DFT results

Within r²SCAN, Ba2Pt3CuSi4 [P-4m2] (remark: metallic, and in good metals electrons carry most of the heat) is found to have a bulk over shear modulus of 2.31, a longitudinal sound speed of 3.83 km/s, a transverse sound speed of 2.01 km/s, a mean sound speed of 2.24 km/s, a Debye temperature of 248 K and a minimum lattice thermal conductivity of 0.60 W/(m K).

CrSeO3F [P-1] was studied in r²SCAN+U, where its rms displacement along one axis at 0 K (Cr) equals 0.037 Å, its rms displacement along one axis at 0 K (Se) equals 0.037 Å, its rms displacement along one axis at 0 K (O) equals 0.059 Å and its rms displacement along one axis at 0 K (F) equals 0.062 Å.

CeNpBr6 [C2/m] was studied in HSE06, where its calculated least direct gap equals 3.38 eV.

Within rVV10, L12 AgPt3 (under uniaxial strain of +0.8% in the [001] direction) is found to have a lowest optical phonon at the zone centre (negative if imaginary) of 111.9 cm⁻¹.

GaN covered by a-Hf0.7Sc0.3O1.13N0.48 was studied in r²SCAN with hybrid band edges (remark: a learned potential made the glass; this method failed a lab check: barrier for electrons), where its electron barrier equals 0.964 eV.

Within r²SCAN, Pd4AgNa7Te7Se [Cm] is found to have a bulk modulus of 30 GPa.

Within r²SCAN, Li4Au2CdAl [P-4m2] is found to have a field gradient Vzz (Cd) of -1.67 ×10²¹ V/m², a field gradient's asymmetry (Cd) of 0.00, a field gradient Vzz (Al) of 0.40 ×10²¹ V/m², a field gradient's asymmetry (Al) of 0.00, a quadrupole coupling size (Al) of 1.41 MHz and a highest NQR line (Al) of 0.422 MHz.

Within r²SCAN with HSE06 band edges, a F-on-S substitution (F_S) in GeSiS4 [I-4] is found to have a zero phonon line (electron capture at charge +1) of 1.84 eV, a relaxation energy (electron capture at charge +1) of 0.87 eV, a mean phonon energy (electron capture at charge +1) of 28 meV, a classical barrier to nonradiative capture (electron capture at charge +1) of 0.27 eV, an emission peak if radiative (electron capture at charge +1) of 0.97 eV and an emission width at 300 K (electron capture at charge +1) of 0.52 eV.

AgGeNS [C2/c] was studied in SevenNet-l3i5+D3(BJ) (machine-learned potential), where its formation energy equals 0.14 eV/atom.

Pt4Zr [Imma] was studied in r²SCAN, where its permittivity at 633 nm (ε1) equals 3.3 and its permittivity at 633 nm (ε2) equals 32.

Within r²SCAN+U, a (001) slab of Mo2NiO7 [P21] (on: cation) is found to have an adsorption energy of H2O on a metal or metalloid ion of -1.00 eV, an adsorption energy of NH3 on a metal or metalloid ion of -1.40 eV and an adsorption energy of H2O on a metal or metalloid ion less that of NH3 of 0.40 eV.

Within r²SCAN, In2Ag3Sr2 [Cmcm] is found to have an interband ε2 (0.5 eV) of 75, an interband ε2 (0.75 eV) of 47, an interband ε2 (1 eV) of 31, an interband ε2 (1.25 eV) of 23, an interband ε2 (1.5 eV) of 17 and an interband ε2 (2 eV) of 17.

Rh2NiK2O6 [C2/m] was studied in r²SCAN+U, where its Curie Weiss temperature equals 9.5 K.

Within r²SCAN, WCrAl [P3m1] is found to have a volume of 14.3 Å³/atom.

Within r²SCAN, the (10-10) surface of ScF3 [P6/mmm] (ending in half a plane of ScF over 2 F) is found to have an outer atoms move out from slab middle (Sc) of -0.92 Å and an outer atoms move out from slab middle (F) of 0.89 Å.

In3Al3Rb4 [Imm2] was studied in evGW0@r²SCAN, where its calculated band gap equals 0.41 eV.